Calculated properties

compound, space group, system, theory, remark, result
MnCu3, No. 221, -, DFT (r2SCAN), -, formation energy 0.01 eV/atom
ZrTiZn6, No. 187, -, DFT (r2SCAN), -, shear modulus of elasticity 35.7 GPa; Young modulus 96.8 GPa; Poisson's ratio 0.36; mass density 7.22 g/cm³; bulk modulus B 112 GPa; universal anisotropy index A^U 1.3
Rb2CdUSe4, No. 10, -, r2SCAN+rVV10, -, spacing between the uppermost valence band and the next one of like spin 0.39 eV
amorphous La2O3, -, "C on O's site, mean over sites, Fermi level at the valence band's top, against graphite and O2 molecules", DFT (r2SCAN), the same calculation in HSE06 failed its lab check; a learned potential made the glass, formation energy in charge state +2 2.92 eV; formation energy in charge state +1 5.26 eV; formation energy in charge state 0 7.94 eV; formation energy in charge state -1 10.62 eV; formation energy in charge state -2 13.22 eV
CaAlO(BO3), No. 37, "lanthanum dopant on a calcium site, in the growth that favours it most", r2SCAN with HSE06 band edges, further charges may be stable, defect formation energy E^f for a mid-gap Fermi level -0.48 eV
SmZnPO, No. 166, at 600 K, DFT (r2SCAN), -, median mean free path of heat-carrying phonons 34 nm; median velocity of the phonons responsible for heat conduction 2.7 km/s; τ_median of heat-conducting phonons 12 ps
BaMo6S8, No. 148, -, DFT (r2SCAN), -, mass density 5.34 g/cm³; decomposition energy ΔEd (compound minus competing phases) -7 meV/atom; atomization energy per atom 5.03 eV/atom; DOS at the Fermi level 0.22 per eV per atom
CsAg2PSe4, No. 23, -, r2SCAN+rVV10 shifted to the HSE06 gap, -, n∞ 2.41; ε∞ 5.79; index of refraction at 589 nm 2.60; zero-frequency electronic birefringence Δn(0) 0.138; Δn(589 nm) 0.149; optical absorption edge at 1 μm⁻¹ (direct transitions only) 2.66 eV
Hf5Ge3P, No. 193, -, DFT (r2SCAN), -, Vzz at the Ge nucleus 6.97 ×10²¹ V/m²; (Vxx − Vyy)/Vzz at the Ge site 0.58; magnitude of CQ(Ge) 33.1 MHz; highest pure quadrupole resonance frequency of germanium 5.36 MHz; Vzz at the P nucleus 3.99 ×10²¹ V/m²; (Vxx − Vyy)/Vzz at the P site 0.00
marcasite-type OsTe2, -, -, DFT (r2SCAN), -, formation energy -0.15 eV/atom
Co5Cr3O16, No. 8, -, hybrid DFT (HSE06), -, largest unsigned sphere-projected magnetic moment among chromium sites 1.52 μ_B; largest unsigned sphere-projected magnetic moment among cobalt sites 1.27 μ_B; largest unsigned sphere-projected magnetic moment among oxygen sites 0.28 μ_B
SnGe5Si2, Cmm2, +1.5% biaxial strain in the (001) plane, vdW-DF2, -, volume 27.1 Å^3/atom
HfSSe, -, "isolated sheet, two layers, turned 180°, Se over Hf", rev-vdW-DF2, doubtful, IP 5.95 eV
Ce6MnSi2S14, No. 143, -, DFT (r2SCAN), -, convex hull distance ΔE_hull 0.0 meV/atom; atomization energy per atom 5.31 eV/atom; mass density 4.43 g/cm³
Co3AgC, Pm-3m, -, MACE-MPA-0 (machine-learned potential), -, bulk modulus 183 GPa
Ru9Pt, No. 187, -, PET-OMat-S (machine-learned potential), -, lowest q = 0 optical phonon frequency ν_opt (minus sign if imaginary) 46.95 cm⁻¹
MgPbC4N4S4, I-4, -, TM, -, volume 18.4 Å^3/atom
Mn2Co2NiPtGa2, No. 115, -, DFT (r2SCAN), -, Mn-3d N(EF) per eV per Mn atom 0.26; Co-3d N(EF) per eV per Co atom 0.25; Ni-3d N(EF) per eV per Ni atom 0.16; Pt-5d N(EF) per eV per Pt atom 0.15; Ga-4s N(EF) per eV per Ga atom 0.033; Ga-4p N(EF) per eV per Ga atom 0.20
Na2MnSnO4, P2/m, "neutral H interstitial, 32-atom cell, from the pure elements", DFT (r2SCAN), -, defect formation enthalpy ΔHf 1.84 eV
AgCu2F6, No. 14, -, hybrid DFT (HSE06), -, ε∞ 2.85; refractive index 1.69; refractive index anisotropy (Δn) 0.207; electronic zero-frequency reflectivity R(0) 0.066; optical polarizability 10.3 Å³ per formula unit
HfZr3TiTcSe12, No. 1, -, r2SCAN+rVV10, -, E(lowest non-FM order) − E(FM) -28 meV per magnetic atom
Li3VO4·6H2O, No. 146, -, DFT (r2SCAN), -, ⟨V_Bader⟩(Li) 3.2 Å³; ⟨V_Bader⟩(V) 7.6 Å³; ⟨V_Bader⟩(O) 19.2 Å³; ⟨V_Bader⟩(H) 1.6 Å³
periclase (MgO), -, magnesium divacancy, PBE0, -, "Eb ((Vac_Mg-Vac_Mg)^-2 from Vac_Mg^-1 + Vac_Mg^-1, energy cost of separating the pair) 0.58 eV; Eb ((Vac_Mg-Vac_Mg)^-3 from Vac_Mg^-2 + Vac_Mg^-1, energy cost of separating the pair) -0.40 eV"
Cu4(PO4)3, No. 15, -, DFT (r2SCAN), -, volume 11.2 Å^3/atom
La2MoO6, No. 14, -, DFT (r2SCAN), -, "RMS atomic displacement (La, a axis, 298 K) 0.105 Å; RMS atomic displacement (La, b axis, 298 K) 0.082 Å; u_rms of La along c at 298 K 0.096 Å; RMS atomic displacement (Mo, a axis, 298 K) 0.083 Å; RMS atomic displacement (Mo, b axis, 298 K) 0.081 Å; u_rms of Mo along c at 298 K 0.093 Å"
Ba2SrNbO6, P21/c, -, DFT (r2SCAN), -, ⟨V_Bader⟩(Ba) 24.0 Å³; ⟨V_Bader⟩(Sr) 15.9 Å³; ⟨V_Bader⟩(Nb) 8.8 Å³; ⟨V_Bader⟩(O) 15.2 Å³
WO(SO4)2, No. 14, -, r2SCAN+rVV10, -, E_exf 14.8 meV/Å²; exfoliation energy 32 meV/atom; monolayer ionization potential 9.43 eV; electron affinity of an isolated layer 5.21 eV
Cd2BeO3, Cmc21, electrons, r2SCAN + spin-orbit coupling, -, 300 K Seebeck coefficient when doped to 1e+18 carriers per cubic centimeter -321 uV/K; 300 K Seebeck coefficient when doped to 1e+19 carriers per cubic centimeter -142 uV/K; 300 K Seebeck coefficient when doped to 1e+20 carriers per cubic centimeter -39 uV/K
Fe4Se5, No. 85, -, r2SCAN+rVV10, -, mass density 5.00 g/cm³; atomization energy per atom 4.09 eV/atom
CsLuF4, No. 63, -, DFT (r2SCAN), -, ⟨q_Bader⟩(Cs) 0.93 e; ⟨q_Bader⟩(Lu) 2.36 e; ⟨q_Bader⟩(F) -0.82 e
Sc2AgSi2, No. 127, -, DFT (r2SCAN), -, ⟨V_Bader⟩(Sc) 11.5 Å³; ⟨V_Bader⟩(Ag) 23.0 Å³; ⟨V_Bader⟩(Si) 21.5 Å³
ReB2-type WB2, -, -, DFT (r2SCAN), -, Drude plasma energy ħΩ_p 3.50 eV; square root of the mean-square Fermi velocity 6.56 ×10⁵ m/s; resistivity–mean free path product (ρλ) 27.5 ×10⁻¹⁶ Ω m²; lowest plasma frequency ωp 2.93 eV; maximum Drude plasma frequency 4.42 eV; ρλ along the most favorable axis 18.0 ×10⁻¹⁶ Ω m²